Calculated properties

hexagonal Zr5Sn3 [P63/mcm, No. 193], (0001) slab, outermost layer half a plane of Zr, subsurface Zr3Sn3
functional: r2SCAN
work function Φ: 3.26 eV